Calculated properties

According to WC, rock-salt GeC (Fm-3m) has a unit cell volume (Z = 4) of 82.58 Å³.

At the r2SCAN+D3(BJ) level, O1-CoO2 (P-3m1, trigonal) shows a unit cell volume (Z = 1) of 28.67 Å³.

According to r2SCAN+rVV10, C12H8AgF6N6P (P-1, triclinic) has a unit cell volume of 364.8 Å³, a number of formula units Z of 1 and a volume per atom of 10.73 Å³.

According to r²SCAN, Sc2SbAsO6 (Pm, monoclinic) has a unit cell volume (Z = 1) of 146.7 Å³.

At the PET-OMat-S (machine-learned potential) level, WPt2Ni (I-4m2, tetragonal) shows a unit cell volume (8 atoms) of 115.4 Å³ and a volume per atom of 14.42 Å³.

According to r²SCAN, K3TeO3F3 (R3, rhombohedral) has a unit cell volume (hexagonal axes) of 512.0 Å³, a number of formula units Z of 3 and a volume per atom of 17.07 Å³.

According to GGA-PBEsol, CuAl (Amm2, orthorhombic) has a unit cell volume of 174.1 Å³ and a number of atoms in the cell of 12.

At the GGA-PBEsol level, BaPtSn3 (I4mm) shows a unit cell volume of 264.2 Å³ and a number of atoms in the cell of 10.

According to vdW-DF-C09, Li2RbPSe4 (I-42m, tetragonal) has a unit cell volume (16 atoms) of 405.8 Å³ and a volume per atom of 25.36 Å³.

According to r²SCAN, HfMn6GaGe5 (P6mm, hexagonal) has a unit cell volume of 183.6 Å³ and a number of atoms in the cell of 13.

At the r²SCAN level, Ba3Fe2O5Br2 (I4/mmm, tetragonal) shows a unit cell volume of 445.9 Å³ and a number of formula units Z of 2.

At the r²SCAN level, CsBi(SeO4)2 (R-3, rhombohedral) shows a unit cell volume (hexagonal axes) of 666.0 Å³ and a number of formula units Z of 3.

According to GGA-PBE, Ga3N2As (Imm2) has a unit cell volume (12 atoms) of 180.5 Å³.

At the SOGGA level, CaF2-type CoSi2 shows a unit cell volume (Z = 4) of 148.7 Å³ and a volume per atom of 12.39 Å³.

At the r2SCAN+rVV10 level, RhPdAuIn2 (P2/m, monoclinic) shows a unit cell volume (Z = 2) of 168.9 Å³.

At the PET-MAD-S 1.6 (machine-learned potential) level, Cu2MgSiTe4 (I-4, tetragonal) shows a unit cell volume (Z = 2) of 444.8 Å³.

At the PET-OMat-S (machine-learned potential) level, PbZnSeTe (P2/m, monoclinic) shows a unit cell volume (8 atoms) of 216.1 Å³.

At the GGA-PBEsol level, TaCo2 (Fd-3m) shows a unit cell volume of 292.5 Å³ and a number of atoms in the cell of 24.

At the PET-MAD-S 1.6 (machine-learned potential) level, Mg2Cu (P6_222, hexagonal) shows a unit cell volume (Z = 6) of 319.3 Å³.

According to HSE, YTiCu6 (Pmm2, orthorhombic) has a unit cell volume of 117.8 Å³ and a number of atoms in the cell of 8.

At the MACE-MPA-0 (machine-learned potential) level, cubic ScB12 shows a unit cell volume of 406.1 Å³ and a number of atoms in the cell of 52.

According to GGA-PBEsol, Cd4ZnSe2Te3 (Imm2, orthorhombic) has a unit cell volume of 607.9 Å³ and a number of atoms in the cell of 20.

At the GGA-PBEsol level, Zn4Te3S (P-43m) shows a unit cell volume (8 atoms) of 204.7 Å³.

According to PET-OMAD-S (machine-learned potential), Sc2GaAlO6 (P-6m2, hexagonal) has a unit cell volume of 106.6 Å³ and a number of atoms in the cell of 10.

According to r²SCAN, MnCu3Si8P12 (P1) has a unit cell volume (Z = 1) of 434.4 Å³ and a volume per atom of 18.10 Å³.

At the DFT-LDA level, CdAt3 (C2, monoclinic) shows a unit cell volume (Z = 4) of 671.7 Å³.

At the r2SCAN+rVV10 level, KSrMg2Sn2 (P4/nmm, tetragonal) shows a unit cell volume of 373.9 Å³ and a number of formula units Z of 2.

At the r²SCAN level, Ti3Fe3AsP2 (P-62m, hexagonal) shows a unit cell volume of 112.4 Å³ and a number of atoms in the cell of 9.

At the SevenNet-0 (machine-learned potential) level, In5N2Sb3 (Immm) (remark: doubtful: the cells may differ in a second way, such as a distortion that only some of them made, so their differences needn't come from the stated change) shows a unit cell volume of 464.7 Å³, a number of formula units Z of 2 and a volume per atom of 23.23 Å³.

At the r2SCAN+rVV10 level, C19H13ClO (Pc, monoclinic) shows a unit cell volume (Z = 2) of 688.2 Å³.

At the GGA-PBE level, TbCo9Si2 (I4_1/amd, tetragonal) shows a unit cell volume (Z = 4) of 583.7 Å³.

According to DFT-LDA, ZnMoO4 (P2/c) has a unit cell volume of 125.3 Å³ and a number of atoms in the cell of 12.